Within r²SCAN, orthorhombic ordered AlP₀.₈₇₅As₀.₁₂₅ (Fmm2, orthorhombic) is found to have a unit cell volume of 1329 Å³ and a number of atoms in the cell of 64.